Calculated properties

formula; symmetry; theory; unit cell volume [Å³]; number of atoms in the cell
Ba₂BiCa₂Cu₄Sb₃; Cm; PET-MAD-S 1.6 (machine-learned potential); 635.7; 24
YB2; I4/mmm; HSE03; 94.08; 6